DFT results

[vdW-DF3-opt2] trigonal WNb3C2N2 (P3m1): unit-cell volume = 87.14 Å³, number of atoms in the cell = 8, volume per atom = 10.89 Å³
[PBE] tetragonal PbNbO3 (I4/m): unit-cell volume (Z = 8) = 652.3 Å³, volume per atom = 16.31 Å³
[PET-OMAD-S (machine-learned potential)] hexagonal MgMoN2 (P6_3/mmc): unit-cell volume = 76.53 Å³, number of formula units Z = 2
[r²SCAN+U] orthorhombic BiAlMoO6 (Pna2_1): unit-cell volume (Z = 4) = 418.3 Å³
[r²SCAN] orthorhombic ZrGe (Cmcm): unit-cell volume = 150.1 Å³, number of formula units Z = 4
[r²SCAN] tetragonal NaCaYCdF8 (I-4m2): unit-cell volume (Z = 2) = 315.6 Å³, volume per atom = 13.15 Å³
[LDA] half-Heusler MgCuSb (F-43m): unit-cell volume = 225.1 Å³, number of atoms in the cell = 12, volume per atom = 18.76 Å³
[r²SCAN] cubic YAuPd4 (F-43m): unit-cell volume (24 atoms) = 416.7 Å³